Formula  Symmetry  Case  Theory  Remark  Result  observed
BaS2 (barium disulfide)  C2/c  neutral vacant S site, under sulfur-rich conditions  r2SCAN+rVV10  -  formation energy without structural relaxation 1.39 eV; ΔM_tot 0.0 μ_B  -
C9H8ClCoN3O3  Cc  -  r2SCAN+rVV10  -  electron effective mass me* along the b direction 4.6 m0; me* at 2° from a 16 m0  -
beryllium aluminum tin arsenide BeAl2SnAs4  Pmn21  -  r2SCAN+rVV10  -  mean atomic volume 22.4 Å3/atom  -
CuAlGe2S6  C2/c  -  r2SCAN  -  C46 5.2 GPa  -
Heusler Ni2NbSn  -  -  r2SCAN  -  crystallographic density Dx 9.40 g cm⁻³; energy above the convex hull of competing phases 87 meV per atom; cohesion energy 4.95 eV/atom; D(EF) 0.51 per eV per atom  density = 9.34 g/cm³ (AlCu2Mn type, powder, X-ray density)
Y2NiRhO6  P21/c  at 300 K  r2SCAN+U  -  lattice heat conductivity 5.6 W m⁻¹ K⁻¹; phonon thermal conductivity of the isotopically pure crystal 5.6 W m⁻¹ K⁻¹; κ_lat (grain size 100 nm) 3.8 W m⁻¹ K⁻¹; lattice thermal diffusivity αL 1.9 mm²/s; volumetric heat capacity at constant volume 2.92 MJ/(m³ K); heat-capacity-weighted anharmonic phonon linewidth as a percentage of frequency 1.9  -
SbSe  Imm2  n-type carriers  HSE06 + spin-orbit coupling  -  Seebeck coefficient at 600 K and a carrier concentration of 1e+18 cm⁻³ 17 μV/K; Seebeck coefficient at 600 K and a carrier concentration of 1e+19 cm⁻³ -36 μV/K; Seebeck coefficient at 600 K and a carrier concentration of 1e+20 cm⁻³ -170 μV/K; Seebeck coefficient at 600 K and a carrier concentration of 1e+21 cm⁻³ -53 μV/K  -
intermetallic Ba4MgIn3  P4/mmm  -  r2SCAN  -  shortest Ba–In distance 3.69 Å; shortest Ba–Mg distance 3.74 Å  -
HfSiC2  Pmm2  -  rev-vdW-DF2  -  mean atomic volume 12.4 Å3/atom  -
intermetallic Zr2TiPt9  P4/mmm  -  r2SCAN  -  Fermi-level DOS projected onto Zr 4d orbitals (per eV per Zr atom) 0.13; Fermi-level DOS projected onto Ti 3d orbitals (per eV per Ti atom) 0.95; Fermi-level DOS projected onto Pt 5d orbitals (per eV per Pt atom) 0.044  -
lead bismuth niobium oxide Pb2BiNbO6  C2/m  -  PBEsol  without LO-TO splitting  highest phonon wavenumber at q = 0 (without LO–TO splitting) 718 cm⁻¹  -
Y2Zr2O2N2I3F  P21/m  -  r2SCAN+rVV10  -  mean atomic volume 21.0 Å3/atom  -
intermetallic Ba6Mg5Ag  Cmmm  -  r2SCAN  -  C44 15.7 GPa; C55 15.9 GPa; C66 3.7 GPa  -
intermetallic Sr3In4Al2  Cm  (001)-oriented surface  r2SCAN  -  E_surf 0.55 J/m2  -
Pb2GeS4  P21/c  -  r2SCAN+rVV10 shifted to the HSE06 gap  -  direct-transition absorption onset at α = 1 × 10⁴ cm⁻¹ 2.92 eV; calculated E_onset − Eg 0.25 eV; direct-transition absorption onset at α = 10 × 10⁴ cm⁻¹ 3.22 eV; 589 nm absorption coefficient due to k-conserving transitions 0.00 per μm; maximum theoretical PV efficiency for a 0.5-micrometer-thick absorber (direct absorption only) 5.2 %  -
amorphous Hf50Y26Si24 oxide  -  -  r2SCAN+rVV10  a learned potential made the glass  harmonic cV at 500 K 0.419 J/g·K; harmonic cV at 600 K 0.435 J/g·K  -